Computed values

In4BPSb4 [R3m]; DFT-HSE06; cell volume (hexagonal axes, 30 atoms): 912.8 Å³; volume per atom: 30.43 Å³
In3AlN2As2 [Cm]; DFT-r2SCAN; cell volume (16 atoms): 343.5 Å³
Sc5TiAs6 [C2/m]; DFT-r2SCAN; cell volume (24 atoms): 476.7 Å³; volume per atom: 19.86 Å³
CuHg2AlS4 [I-4]; DFT-r2SCAN; cell volume: 349.0 Å³; number of formula units Z: 2
Ni3Ge [P63/mmc]; PET-OMat-S (machine-learned potential); cell volume: 90.93 Å³; number of atoms in the cell: 8
CaGe2 (calcium digermanide) [P-3m1]; PBE+D3(BJ); cell volume: 68.07 Å³; number of formula units Z: 1; volume per atom: 22.69 Å³
Li2VO2(PO4) [Pna21]; DFT-r2SCAN; cell volume: 406.0 Å³; number of formula units Z: 4
ScOCl (scandium oxychloride) [Pmmn]; HSE06+D3(BJ); cell volume: 108.0 Å³; number of atoms in the cell: 6